When monoclinic Ca4CrCo2C5 in No. 12 is calculated with r2SCAN, the field gradient Vzz (Cr) is -12.3 ×10²¹ V/m², the field gradient's asymmetry (Cr) is 0.90, the quadrupole coupling size (Cr) is 44.6 MHz, the highest NQR line (Cr) is 25.1 MHz, the field gradient Vzz (Co) is -8.11 ×10²¹ V/m² and the field gradient's asymmetry (Co) is 0.03.
We ran PET-OMat-S (machine-learned potential) on 33R-SiC (+1% biaxial strain in (11-20), no Poisson relaxation) and found that its energy relative to the unstrained cell is 3.501 meV/atom and its mean in-plane stress, positive in tension is 5.277 GPa.
We ran r²SCAN+SOC on TaZrW2C4 in P2/m and found that its formation energy is -0.38 eV/atom.
We ran r²SCAN+SOC on monoclinic K3ScTe3 in No. 12 and found that its valence spin splitting is 0.00 meV, its valence spin splitting coefficient α is 0.00 eV Å, its conduction spin splitting is 0.00 meV and its conduction spin splitting coefficient α is 0.00 eV Å.
We ran LDA on Mg3In in P63/mmc and found that its shear modulus is 13 GPa and its Young's modulus is 34.7 GPa.
When Ni2CuSn in Pmmn is calculated with r2SCAN, the nearest neighbours (Ni–Cu) is 2.53 Å and the nearest neighbours (Ni–Sn) is 2.58 Å.
When RaSr3Pd2O4F4 in P4mm is calculated with HSE06, the computed band gap is 0.20 eV.
When tetragonal ordered KMg0.5Zn0.5As in No. 115 is calculated with r2SCAN, the density is 3.470 g/cm³, the mean distance to the nearest neighbour is 2.893 Å, the lattice constant a is 4.412 Å, the lattice constant c is 7.811 Å and the mean distance from the K site to its 13 nearest neighbours is 3.591 Å.
When Sb(0001) on MgSiN2(100) (β-NaFeO2 type) is calculated with r²SCAN+rVV10 with HSE06 band edges, the electron barrier is 3.21 eV.
When monoclinic SnSi2Te6 in No. 15 is calculated with r²SCAN+rVV10, the nearest neighbours (Si–Te) is 2.50 Å and the nearest neighbours (Sn–Te) is 2.99 Å.
When tetragonal Nb2PdGa in No. 123 is calculated with r2SCAN, the width of hyperbolic range is 0.00 eV and the mean interband ε2 from 800 to 2500 nm is 46.
When the (11-20) rhombohedral Ca4CoO6 surface in No. 167 (2 Ca termination above 2 O) is calculated with r²SCAN+U, the moment within spheres of topmost atoms (Co) is 1.03 μB.